Formula & Space group & Method & Partial DOS of Bi 6s states at E$_{F}$ per eV and Bi atom & Partial DOS of Bi 6p states at E$_{F}$ per eV and Bi atom & Partial DOS of Pt 5d states at E$_{F}$ per eV and Pt atom & Partial DOS of Se 4p states at E$_{F}$ per eV and Se atom \\
\hline
trigonal BiPtSe & #156 & DFT (r2SCAN) & 0.032 & 0.39 & 0.28 & 0.69 \\